* V3O2F5 in Immm, at 300 K: r²SCAN+U κph 9.9 W/(m·K), isotopically pure lattice thermal conductivity 9.9 W/(m·K), phonon thermal conductivity for a grain size of 100 nm 5.5 W/(m·K), lattice thermal diffusivity (D_lat) 4.8 mm²/s, ρc_v 2.06 MJ/(m³ K), heat-capacity-weighted relative anharmonic linewidth (% of phonon frequency) 1.6
* Ga₃RhLa₃Ge₂ in P6̄2m, no. 189: r²SCAN DOS at the Fermi level 0.41 per eV per atom
* lithium magnesium nitride (LiMgN) in Pnma, no. 62: r²SCAN constant-volume specific heat capacity at 298 K 1.20 J g⁻¹ K⁻¹
* Li2SrSiS4 in I-42m: r²SCAN theoretical direct gap Eg^dir 3.19 eV; vs lab value: band gap 3.94 eV (tetragonal)
* Ru₄OsCrTa₆ in Immm, no. 71: r²SCAN lattice parameter along the a axis 4.389 Å, cell length b 6.421 Å, length of lattice vector c 13.23 Å, volumetric mass density 15.43 g/cm³, nearest-neighbor distance averaged over all atoms 2.690 Å, distance from ruthenium to the closest atom in its first coordination shell 2.698 Å
* hexagonal MoS₂(0001) on GaP(110): r²SCAN+rVV10 work of separation per unit area 0.271 J m-2, shortest film–substrate distance 3.38 Å, interfacial dipole shift 0.0678 eV
* SnPdIrMg(111) surface in F4̄3m, no. 216, a half-occupied layer of Pd termination above Mg: r²SCAN workfunction 4.0 eV
* potassium tellurite (K₂TeO₃) in P3̄, no. 147: r²SCAN with spin–orbit coupling spin splitting of the valence band 0.00 meV, valence-band linear Rashba/Dresselhaus spin-splitting coefficient 0.00 eV Å, energy separation of the spin-split conduction bands 0.00 meV, conduction band spin splitting parameter αc 0.00 eV Å
* PaHg in P-6m2: r²SCAN width of the photon-energy range with hyperbolic dispersion 0.00 eV, average interband ε₂ between 800 and 2500 nm 62
* WKCsSe₄ in P2₁/m, no. 11: r²SCAN+rVV10 Vzz at the Cs nucleus 2.09 ×10²¹ V/m², electric field gradient asymmetry η at the cesium nucleus 0.67, magnitude of CQ(Cs) 0.174 MHz, highest ν_NQR(Cs) 0.035 MHz, Vzz at the K nucleus 1.21 ×10²¹ V/m², electric field gradient asymmetry η at the potassium nucleus 0.66
* CaZnSbF in P4/nmm: r²SCAN effective hole mass parallel to the ab plane 0.26 m₀
* La3Ag3Ga8 in Immm: r²SCAN DOS at the Fermi level 0.22 per eV per atom
* Ti₅Ge₀.₇₅Si₂.₂₅ in P6₃/mcm, no. 193, random substitutional alloy: r²SCAN mean first-shell distance R for Ti–Ge pairs 2.67 Å, mean first-shell distance R for Ti–Si pairs 2.65 Å, average first-neighbour Ge–Ge interatomic distance 3.08 Å, mean first-shell distance R for Ge–Si pairs 3.05 Å, average first-neighbour Si–Si interatomic distance 3.03 Å
* InZn₂NaCl₆ in C2/c, no. 15: r²SCAN+rVV10 Vzz at the Na nucleus -0.91 ×10²¹ V/m², electric field gradient asymmetry η at the sodium nucleus 0.02, magnitude of CQ(Na) 2.28 MHz, highest ν_NQR(Na) 1.14 MHz, Vzz at the Zn nucleus 3.34 ×10²¹ V/m², electric field gradient asymmetry η at the zinc nucleus 0.89
* Lu/Si(111) contact: r²SCAN with HSE06 band edges Schottky barrier height for electrons 0.31 eV, Schottky barrier height for holes 0.81 eV
* guanajuatite (bismuth selenide), 300 K: r²SCAN+rVV10 κph 0.92 W/(m·K), isotopically pure lattice thermal conductivity 0.92 W/(m·K), phonon thermal conductivity for a grain size of 100 nm 0.76 W/(m·K), lattice thermal diffusivity (D_lat) 0.64 mm²/s, ρc_v 1.42 MJ/(m³ K), heat-capacity-weighted relative anharmonic linewidth (% of phonon frequency) 3.8; vs lab value: Bi2Se3 (R-3m): thermal conductivity 2.4 W/(m K) (298 K)
* Cr₂SeS₃ in P3m1, no. 156, 600 K: r²SCAN+rVV10 κph ∥ a 25 W/(m·K), lattice thermal conductivity along the b axis 25 W/(m·K), κph ∥ c 0.54 W/(m·K)
* HgMg₃O₄ in P6̄m2, no. 187: BEEF-vdW lowest zone-center optical phonon frequency (negative if imaginary) -194.3 cm⁻¹
* MoMgLa₂O₆ in P1̄, no. 2: r²SCAN+U and HSE06 vibrational frequency with the highest IR intensity 361 cm⁻¹, IIR of the strongest band 1805 km/mol, combined IR intensity of all vibrational modes 9594 km/mol, wavenumber of the highest-lying longitudinal polar phonon 707 cm⁻¹
* calcium-ferrite-type CaGa₂O₄ in Pnma, no. 62, n-type conduction: HSE06 with spin–orbit coupling S (600 K, doping 1e+18 cm⁻³) -437 μV K⁻¹, S (600 K, doping 1e+19 cm⁻³) -244 μV K⁻¹, S (600 K, doping 1e+20 cm⁻³) -87 μV K⁻¹
* TiO₂(110) (P4₂/mnm) on MgSe₂(110), lattice match 2: r²SCAN+rVV10 work of separation per unit area 1.20 J m-2, shortest film–substrate distance 1.97 Å, interfacial dipole shift -0.0152 eV
* a-Ge₁₈Se₁₉.₁Si₁₆Te₄₆.₉: a learned potential specific mass 4.467 g/cm³, number density (ρN) 29.087 atoms/nm³, mean coordination number 2.703
* Be₂Na₂Si₃O₉ in Pnma, no. 62: r²SCAN high-frequency dielectric constant 2.37, ionic permittivity 4.33, refractive index 1.54, birefringence Δn 0.013, sub-bandgap reflectance 0.045, electronic polarizability 14.1 Å³ per formula unit
* Heusler ScPd2Sn in Fm-3m: r²SCAN rigidity modulus 38 GPa, Young's modulus of elasticity 105 GPa
* Zn₂LiCsH₆ in C2/c, no. 15: r²SCAN per-atom electron population of the occupied Cs(5p) states 6.0, normalized first moment of the occupied Cs 5p projected density of states about the VBM -7.18 eV, per-atom electron population of the occupied Zn(3d) states 10, normalized first moment of the occupied Zn 3d projected density of states about the VBM -5.28 eV, per-atom electron population of the occupied H(1s) states 1.6, normalized first moment of the occupied H 1s projected density of states about the VBM -2.08 eV
* YTa2N4 in Cmcm, (131) surface: r²SCAN surface formation energy 1.7 J m-2
* CrW₆V in Cmmm, no. 65: r²SCAN DOS at the Fermi level 0.43 per eV per atom
* Ir₆Sr₄O₁₉ in I23, no. 197: r²SCAN rigidity modulus 37 GPa, Young's modulus of elasticity 100 GPa
* Sn₂ScCuS₅ in Cmc2₁, no. 36: r²SCAN mean Bader effective charge QB of Cu 0.57 e, mean Bader effective charge QB of Sc 1.85 e, mean Bader effective charge QB of Sn 1.35 e, mean Bader effective charge QB of S -1.02 e
* CdInAsS in R3m: r²SCAN with spin–orbit coupling (remark: The undoped crystal's own electrons and holes change the coefficient by 10 μV/K or more up to 10¹⁸ per cm³ at 600 K and up to 10¹⁹ at 900 K, and the second set's often at heavier doping and lower temperature too. Those values, of which some even have their sign reversed, hang on the gap, and on giving electrons and holes the same relaxation time. r2SCAN usually makes a gap too narrow. HSE06 gives these bands a gap of 0.80 eV) intrinsic electrical conductivity divided by the relaxation time at room temperature 9.1e-05 ×10¹⁸ per Ω m s, intrinsic electrical conductivity divided by the relaxation time at 600 K 0.026 ×10¹⁸ per Ω m s, intrinsic electrical conductivity divided by the relaxation time at 900 K 0.22 ×10¹⁸ per Ω m s
* PdCoMn₂ in P4/mmm, no. 123: r²SCAN absorptive part of the interband relative permittivity at 3 eV 15, absorptive part of the interband relative permittivity at 5 eV 8.6
* Pt₅Ru₃ in P4/mmm, no. 123: r²SCAN average interband ε₂ between 800 and 2500 nm 90